Calculated properties

## intermetallic Sr2PtAu3Zn4 [P-4m2]
r2SCAN results
color coordinate L*: 86
a*: 0.00
b* value: 5
C*ab: 5

## Rh2FeSi [Cmcm]
r2SCAN results
color coordinate L*: 78
a*: 0.00
b* value: 2
C*ab: 2